Calculated properties

Formula	Space group	Theory	Remark	Volume of the unit cell [Å³]	Number of formula units Z
monoclinic CrPtPdNi	P2/m, monoclinic	DFT (r2SCAN)	not the ground state	55.71	1